When Ca3Ni2Ge8 (space group Cmmm) is calculated with r²SCAN, the energy above the convex hull is 76 meV atom⁻¹, the crystal binding energy relative to isolated atoms is 3.99 eV/atom, the D(EF) is 0.31 per eV per atom, the band-structure Sommerfeld coefficient γ_band is 9.5 mJ/(mol K²) and the ρ_calc is 5.40 g/cm³.
When AlGa3Au4Sr2 (space group P-4m2) is calculated with r²SCAN, the energy above the convex hull is 4 meV atom⁻¹, the crystal binding energy relative to isolated atoms is 3.59 eV/atom, the D(EF) is 0.41 per eV per atom, the band-structure Sommerfeld coefficient γ_band is 9.6 mJ/(mol K²), the ρ_calc is 9.34 g/cm³ and the E_form (SOC) is -0.675 eV/atom.